Simulation summary

K₃SnTe₃ [P2₁/c, No. 14] | r2SCAN+rVV10 | compression modulus: 16 GPa